Simulation summary

DFT-LDA predicts that NbRuPtIr [P4mm] has a unit-cell volume of 59.23 Å³ and a number of formula units Z of 1.
DFT (PBE) gives HgPbSSe [P3m1] a unit cell volume of 136.3 Å³ and a number of atoms in the cell of 4.
PET-OMAD-S+D3(BJ) (machine-learned potential) gives Mg2STe [P-4m2] a unit cell volume of 106.0 Å³, a number of formula units Z of 1 and a volume per atom of 26.50 Å³.
r²SCAN+rVV10 gives GeBi2Te4 [R-3m] a conventional cell volume (hexagonal axes) of 682.5 Å³ and a number of atoms in the cell of 21.
DFT (PBEsol) gives ZrIrAs [P4/nmm] a volume of the conventional unit cell of 118.0 Å³ and a number of formula units Z of 2.
DFT (PBEsol) gives CsLiCdTe2 [I-4m2] a unit-cell volume of 325.7 Å³ and a number of atoms in the cell of 10.
HSE06 hybrid DFT gives MgAgBi [P4/nmm] a cell volume V (6 atoms) of 142.2 Å³ and a volume per atom of 23.71 Å³.
r2SCAN meta-GGA predicts that ScTiSe3 [C2/m] has a unit cell volume (20 atoms) of 454.6 Å³.